First-principles data

## hexagonal La5Te3 (space group P6_3/mcm)
r²SCAN+rVV10 results
ρ: 6.99 g/cc
energy relative to the most stable decomposition products: 44 meV atom⁻¹
atomization energy per atom: 4.93 eV per atom
N(EF): 0.58 per eV per atom

## hexagonal Ta3Tc3BP2 (space group P-62m)
DFT (r2SCAN) results
cell volume per atom: 14 Å³ per atom

## tetragonal NaBaAs (space group P4/nmm)
DFT (r2SCAN) results
high-frequency dielectric constant ε∞ (r2SCAN): 8.07

## L12 YPd3 (space group Pm-3m)
r²SCAN, from the optical spectrum results
Drude plasma frequency: 4.73 eV